| Formula | Space group | System | Method | Isochoric heat capacity at T = 298 K from harmonic lattice dynamics (DFT-PBEsol) [J/(mol K)] | experiment |
|---|---|---|---|---|---|
| LiMg₂Pt₂ intermetallic | Immm | - | PBEsol, harmonic, at constant volume | 112.5 | - |
| SmCd2 | P6/mmm | - | PBEsol, harmonic, at constant volume | 73.5 | - |
| RhPtSn intermetallic | Pnma | element: Sn | PBEsol, harmonic, at constant volume | 72.3 | - |
| ErIr₂In intermetallic | Fm3̄m | - | PBEsol, harmonic, at constant volume | 96.4 | - |
| BaCa2Bi2 | P-3m1 | element: Ca | PBEsol, harmonic, at constant volume | 121.5 | - |
| KNaN₆ | C2/m | - | PBEsol, harmonic, at constant volume | 144.8 | - |
| radium actinium tantalum oxide (Ra₂AcTaO₆) | C2/m | - | PBEsol, harmonic, at constant volume | 214 | - |
| Pd2InAl | Fm-3m | - | PBEsol, harmonic, at constant volume | 95.6 | - |
| K3W2Co4As6 | I4/mmm | - | PBEsol, harmonic, at constant volume | 348 | - |
| YGeB | I4₁md | element: Ge | PBEsol, harmonic, at constant volume | 63.6 | - |
| BaLuPt₂ intermetallic | Pmmn | - | PBEsol, harmonic, at constant volume | 98.0 | - |
| CuLa₂KTeS₃ | Cmcm | element: Cu | PBEsol, harmonic, at constant volume | 189.6 | - |
| LiMgPtSi | F-43m | element: Pt | PBEsol, harmonic, at constant volume | 87.2 | - |
| TiTcRuSb | P4/nmm | element: Sb | PBEsol, harmonic, at constant volume | 92.4 | - |
| Ba2PdZrO6 | Fm-3m | - | PBEsol, harmonic, at constant volume | 203 | - |
| sodium metatantalate (NaTaO3) | R3̄ | - | PBEsol, harmonic, at constant volume | 96.5 | - |
| half-Heusler ScAuSn | F-43m | element: Au | PBEsol, harmonic, at constant volume | 71.4 | - |
| barium yttrium oxide (BaY2O4) | Fd3̄m | - | PBEsol, harmonic, at constant volume | 147.7 | - |
| Pt₂Al₃ intermetallic | P3̄m1 | - | PBEsol, harmonic, at constant volume | 113.0 | - |
| Li4BaTe3 | P4/mmm | element: Ba | PBEsol, harmonic, at constant volume | 182.4 | - |
| NeIr4P12 | Im-3 | element: Ne | PBEsol, harmonic, at constant volume | 348 | - |
| inverse perovskite InSc₃N | - | element: Sc | PBEsol, harmonic, at constant volume | 108.5 | - |
| beryllium monosulfide (BeS) | P6₃mc | - | PBEsol, harmonic, at constant volume | 36.0 | BeS (F-43m): heat capacity = 34 J/(mol K) (298 K) |
| PaOsSn | P-62m | element: Sn | PBEsol, harmonic, at constant volume | 72.6 | - |